First-principles data

We ran r2SCAN on ZrAgIn2 (P4/mmm) and found that its M_tot is 0.00 μB per formula unit.

We ran r²SCAN+rVV10 on SrZnSbF (P4/nmm) and found that its magnetic moment per formula unit is 0.00 μB.

We ran r2SCAN on MgFePd6 (Cmmm) (remark: another spin order may be lower) and found that its total magnetic moment per formula unit is 4.84 μB.

We ran r2SCAN on Rb3AgSe2 (R-3c) and found that its total spin moment per formula unit is 0.00 μB.

When CaCr2Nb2O9 (Aea2) is calculated with PBE+U (remark: another spin order may be lower), the total spin moment is 6.01 μB/formula unit.

We ran r2SCAN on MoNi (P4/mmm) and found that its magnetic moment is 0.00 μB/formula unit.

When TbSF (P4/nmm) is calculated with r2SCAN (remark: 4f moments left out), the magnetic moment is 0.00 μB/formula unit.

When TaAs2 (C2/m) is calculated with r²SCAN+rVV10, the net moment is 0.00 μB/formula unit.

We ran r2SCAN on Sc4As2Se3 (Immm) and found that its magnetic moment is 0.00 μB per formula unit.

We ran MN15-L on CoCu3 (Pm-3m) (remark: another spin order may be lower) and found that its total magnetization per formula unit is 1.87 μB.

We ran r²SCAN+rVV10 on GeS5 (P1) and found that its magnetic moment per formula unit is 0.00 μB.

When Ba12PtAu6 (R-3) is calculated with r²SCAN+rVV10, the total spin moment is 0.00 μB per formula unit.

When nitratine (NaNO3) (R-3c) is calculated with r2SCAN, the magnetic moment is 0.00 μB per formula unit.

When RhPd3ZnIn3 (Fd-3m) is calculated with r²SCAN+rVV10, the magnetic moment per formula unit is 0.00 μB.

When rock-salt NbC is calculated with PBE0, the magnetic moment is 0.00 μB per formula unit.

We ran mTASK on InMnGaF6 (P312) and found that its total spin moment is 5.00 μB per formula unit.

When LiCaH3 (Pnma) is calculated with r2SCAN, the magnetic moment is 0.00 μB per formula unit.

When Bi2CuCoO6 (P1) is calculated with r²SCAN+U+rVV10, the magnetic moment is 0.00 μB per formula unit.

We ran r2SCAN on ZrO2 (P-62m) and found that its magnetic moment is 0.00 μB per formula unit.

We ran r2SCAN on In6IrO12 (R-3) and found that its net magnetic moment is 0.00 μB per formula unit.

When EuTe2 (P4/nmm) is calculated with r²SCAN+rVV10 (remark: the magnetic order is undecided), the magnetic moment per formula unit is 6.46 μB.

We ran r2SCAN on Nb3V2Mn7 (R3m) and found that its magnetic moment is 0.00 μB/formula unit.

We ran r2SCAN on SrMn3Al9 (C2/m) and found that its M_tot is 0.00 μB per formula unit.

When Cu3PO4 (R3c) is calculated with r2SCAN, the M_tot is 0.00 μB per formula unit.